Computed values

Rh2In3 [P-3m1], at 4 GPa by HSE03 → frequency of the lowest Γ-point optical mode (negative values denote imaginary frequencies) 110.4 cm-1
ZnFeF5·2H2O [Imma] by r2SCAN+U → c_v at 298 K 0.878 J g⁻¹ K⁻¹
hexagonal GaN, Li-C pair (Li_{Ga}–C_{N}) by DFT-HSE06 (remark: C_N–Li_Ga(+5) can rearrange into a lower defect; C_N–Li_Ga(+5) may not be converged; C_N–Li_Ga can rearrange into a lower defect; the host may rearrange around C_N(+3)) → pair binding energy for (C_{N}-Li_{Ga})••••• formed from C_{N}••• + Li_{Ga}• + h⁺ (energy released on pairing) 5.96 eV
Ag1 In1 S4 Si1 [I4̄] by DFT-r2SCAN → G 14.8 GPa, Young modulus 39.3 GPa, negative ratio of transverse to axial strain 0.33, crystal density 3.71 g/cm^3, K 37.2 GPa, Ranganathan–Ostoja-Starzewski anisotropy index 1.1
Ag(C₂H₆N₂S)(CN) [P1̄] by r2SCAN+rVV10 → average Ag Bader charge 0.47 e, average C Bader charge 0.74 e, average N Bader charge -1.37 e, average H Bader charge 0.27 e, average S Bader charge -0.22 e
Pt2 S3 Se3 Ta1 [Cm] by SG4 (remark: doubtful: it includes the strain energy of another functional's geometry) → enthalpy of formation -0.5 eV per atom
Ti₂GaN (0001)/hexagonal CdS (101̄0) interface by r2SCAN+rVV10 (remark: this method failed a lab check: work of separation) → work of separation W_sep 2.63 J/m²
Cu2 Ge2 La1 [I4/mmm] by DFT-r2SCAN → ω_p (E ∥ a) 4.9 eV, plasma energy along the c axis 5.4 eV
pyrochlore Y₂Mn₂O₇, T/K = 300 by r2SCAN+U → phonon thermal conductivity (κ_ph) 6.3 W/mK, lattice thermal conductivity κ_pure of isotopically pure material 6.3 W/mK, lattice thermal conductivity at a grain size of 100 nm 3.9 W/mK, lattice thermal diffusivity α_L 2.3 mm²/s, constant-volume volumetric heat capacity ρc_v 2.79 MJ/(m³ K), specific-heat-weighted anharmonic phonon linewidth in percent of frequency 2.4
F9 Nb7 O12 [R3] by r2SCAN+rVV10, from the Fermi surface → mean plasma energy ħω_p 1.21 eV
Gd3AlCrS7 [P1], at 600 K by DFT-r2SCAN → κ_L along a in a single 100 nm grain 0.76 W/mK, lattice thermal conductivity along the b axis within a single 100 nm grain 0.61 W/mK, intragranular κ_lat along the c axis (grain size 100 nm) 0.61 W/mK
(210)-oriented P1 Rh1 Ta1 surface [Pnma] by DFT-r2SCAN → surface energy γ 1.6 J/m²